Simulation summary

## La₂Ru₂Al [C2/c]
r2SCAN meta-GGA results
unit cell volume: 445.2 Å³
number of atoms in the cell: 20

## hcp Nb [P6₃/mmc]
r2SCAN meta-GGA results
unit cell volume: 37.01 Å³
number of atoms in the cell: 2
volume per atom: 18.51 Å³

## CaCr6Sn [P21/m]
r2SCAN meta-GGA results
cell volume (Z = 2): 276.3 Å³
volume per atom: 17.27 Å³

## K₂HgO₂ [I4/mmm]
HSE06 hybrid DFT results
cell volume (Z = 2): 217.8 Å³